r2SCAN+rVV10 predicts that In$_{4}$HgP$_{4}$S (R3m) has a dω/dP of the highest-frequency phonon of 6.0 cm-1/GPa, a mode Grüneisen parameter γ(ω$_{max}$) of 1.20, a minimum Grüneisen coefficient of vibrational modes with wavenumbers of at least 50 cm-1 of -1.6 and a bulk modulus (K) of 69 GPa.
r2SCAN+rVV10 gives C$_{4}$H$_{8}$CuN$_{4}$O$_{8}$ (C2/c) a convex hull distance ΔE$_{hull}$ of 460 meV/atom, a cohesive energy of 4.26 eV per atom and a ρ of 2.20 g/cm^3.
HSE06 predicts that Rb2CsTcO4 (I-4) has an E$_{f}$ of -1.56 eV per atom.
r2SCAN+rVV10 predicts that C8H26Br6O4S4Te (P-1) has a convex hull distance ΔE$_{hull}$ of 95 meV/atom, a cohesive energy of 3.57 eV per atom, a ρ of 2.45 g/cm^3 and a formation enthalpy with spin-orbit coupling of -0.356 eV per atom.
r2SCAN and HSE06 predicts that Bi$_{5}$Gd$_{3}$O$_{12}$ (I$\bar{4}$3m) has a square of the largest thickness-shear coupling factor k of 0.7 %, a highest e$_{31}$,f under substrate clamping of 0.24 C/m² and a largest piezoelectric energy harvesting (PEH) figure of merit of 0.36 GPa.
r²SCAN gives ZnCsBP$_{2}$O$_{8}$ (P$\bar{1}$) a low-frequency dielectric constant of 6.2.
r²SCAN predicts that Zn$_{11}$Tb$_{3}$ (Immm) (remark: 4f levels left out) has a theoretical energy band gap of 0.00 eV.
r²SCAN predicts that Sn$_{2}$Pd$_{3}$Ca$_{2}$ (C2/m) has an average atomic basin volume of calcium from Bader analysis of 14.3 Å^3, an average atomic basin volume of palladium from Bader analysis of 24.0 Å^3 and an average atomic basin volume of tin from Bader analysis of 26.4 Å^3.
r²SCAN predicts that BiInPt$_{2}$Zr$_{2}$ (I$\bar{4}$2d) has a K/μ of 2.25, a speed of longitudinal sound waves of 4.36 km/s, a transverse speed of sound of 2.30 km/s, a v$_{m}$ of 2.57 km/s, a T$_{D}$ of 272 K and an amorphous limit of the lattice thermal conductivity of 0.63 W/mK.
r²SCAN predicts that C$_{49}$-TiSi$_{2}$ on top of ZnTe(110) has an interface energy E$_{int}$ of 0.948 J/m^2.
HSE06 gives ordered Hf$_{0.5}$Ti$_{0.5}$Se$_{2}$ (P2/m) a theoretical energy band gap of an isolated layer of 0.60 eV.
r²SCAN predicts that Ru$_{2}$MgCaGe$_{2}$ (P4mm) has a DOS(E$_{F}$) of 0.40 per eV per atom.